Compound & Space group & Functional & Remark & Result & experiment \\
\hline
Y(HCO2)3 & R3m & DFT-r2SCAN & - & energy above the ground-state hull 129 meV/atom; crystal binding energy relative to isolated atoms 5.47 eV per atom; density 3.03 g/cc & - \\
potassium mercury indium sulfide KHg2InS4 & I222, no. 23 & r2SCAN+rVV10 & - & energy above the ground-state hull 15 meV/atom; crystal binding energy relative to isolated atoms 2.86 eV per atom; density 5.30 g/cc; formation enthalpy with spin-orbit coupling -0.693 eV per atom & - \\
Pr3Si6N11 & P4bm, no. 100 & DFT-r2SCAN & 4f levels left out & energy above the ground-state hull 0.0 meV/atom; density 4.96 g/cc & - \\
cadmium gallium tantalum oxide CdGaTaO5 & C2/c, no. 15 & DFT-r2SCAN & - & energy above the ground-state hull 49 meV/atom; crystal binding energy relative to isolated atoms 5.58 eV per atom; density 7.28 g/cc; formation enthalpy with spin-orbit coupling -2.320 eV per atom & - \\
C20H26Cl4F2N8P4 & P-1, no. 2 & r2SCAN+rVV10 & - & energy above the ground-state hull 226 meV/atom; crystal binding energy relative to isolated atoms 4.55 eV per atom; density 1.72 g/cc & - \\
CaZrSi2O7 & C2 & DFT-r2SCAN & - & energy above the ground-state hull 9 meV/atom; crystal binding energy relative to isolated atoms 6.71 eV per atom; density 3.64 g/cc & density 3.63 g/cm³ (gittinsite) \\
C5H4O4 & Cmcm & r2SCAN+rVV10 & - & energy above the ground-state hull 450 meV/atom; crystal binding energy relative to isolated atoms 4.92 eV per atom; density 1.67 g/cc & - \\
ordered CuGa0.5Al0.5SeS & C2, no. 5 & DFT-r2SCAN & - & energy above the ground-state hull 30 meV/atom; crystal binding energy relative to isolated atoms 3.89 eV per atom; density 4.62 g/cc & - \\
calcium silver titanium fluoride CaAg2TiF8 & P2/m, no. 10 & DFT-r2SCAN & - & energy above the ground-state hull 81 meV/atom; crystal binding energy relative to isolated atoms 4.56 eV per atom; density 4.17 g/cc & - \\
Tl2AgSbBr6 & P2_1/c, no. 14 & r2SCAN+rVV10 & - & energy above the ground-state hull 4 meV/atom; crystal binding energy relative to isolated atoms 2.70 eV per atom; density 5.94 g/cc; formation enthalpy with spin-orbit coupling -0.707 eV per atom & - \\
C10H10F2S2 & P-1, no. 2 & r2SCAN+rVV10 & - & energy above the ground-state hull 178 meV/atom; crystal binding energy relative to isolated atoms 4.73 eV per atom; density 1.61 g/cc & - \\
CoMn5(PO4)6 & P1 & r2SCAN+U & - & energy above the ground-state hull 58 meV/atom; density 3.50 g/cc & - \\
rubidium thallium vanadium oxide Rb3TlV2O8 & P-3m1, no. 164 & DFT-r2SCAN & - & energy above the ground-state hull 6 meV/atom; crystal binding energy relative to isolated atoms 4.79 eV per atom; density 4.78 g/cc; formation enthalpy with spin-orbit coupling -2.181 eV per atom & - \\
BaCd2As2S6 & Cmce, no. 64 & r2SCAN+rVV10 & - & energy above the ground-state hull 0.0 meV/atom; crystal binding energy relative to isolated atoms 3.56 eV per atom; density 4.38 g/cc & - \\
C16H20CoO10 & P-1, no. 2 & r2SCAN+rVV10 & - & energy above the ground-state hull 157 meV/atom; crystal binding energy relative to isolated atoms 4.85 eV per atom; density 1.81 g/cc & - \\
barium neodymium beryllium oxide BaNd2BeO5 & P2_1/c, no. 14 & DFT-r2SCAN & 4f levels left out & energy above the ground-state hull 0.0 meV/atom; density 7.05 g/cc & - \\
Cs2SiB4O9 & C2, no. 5 & DFT-r2SCAN & - & energy above the ground-state hull 0.0 meV/atom; crystal binding energy relative to isolated atoms 6.19 eV per atom; density 3.51 g/cc & - \\
Cu2(HF)2(HF2)F2 & C2/c, no. 15 & DFT-r2SCAN & - & energy above the ground-state hull 62 meV/atom; crystal binding energy relative to isolated atoms 3.41 eV per atom; density 3.16 g/cc & - \\
barium zirconium selenide Ba4ZrSe6 & R-3c, no. 167 & r2SCAN+rVV10 & - & energy above the ground-state hull 0.0 meV/atom; crystal binding energy relative to isolated atoms 5.04 eV per atom; density 5.33 g/cc & - \\
CuRuBr6 & C2/m & r2SCAN+rVV10 & - & energy above the ground-state hull 3 meV/atom; crystal binding energy relative to isolated atoms 2.83 eV per atom; density 5.02 g/cc & - \\
cesium rubidium phosphide CsRb4P4 & C2/m, no. 12 & r2SCAN+rVV10 & - & energy above the ground-state hull 0.0 meV/atom; crystal binding energy relative to isolated atoms 2.57 eV per atom; density 3.55 g/cc & - \\
BaAu2GeSe4 & I222, no. 23 & r2SCAN+rVV10 & - & energy above the ground-state hull 12 meV/atom; crystal binding energy relative to isolated atoms 3.86 eV per atom; density 6.94 g/cc; formation enthalpy with spin-orbit coupling -0.761 eV per atom & - \\
triclinic NaTiSi2O6 & - & r2SCAN+U & - & energy above the ground-state hull 0.0 meV/atom; density 3.35 g/cc & - \\
C12H10Cu3N36O2 & P-1 & r2SCAN+rVV10 & - & energy above the ground-state hull 225 meV/atom; crystal binding energy relative to isolated atoms 4.83 eV per atom; density 2.38 g/cc & - \\